[r2SCAN+rVV10] (100)-oriented NpCs3O2Cl4 surface in C2/c, outermost layer a half-occupied layer of Cs, subsurface Cl: moment within spheres of topmost atoms (Np) = 1.53 μB